Compound, Space group, Method, net spin moment [μB per atom]
GaIrO4, I41md, DFT (r2SCAN), 0.00
Ca5Ni3 intermetallic, I4/mcm, revTPSS, 0.00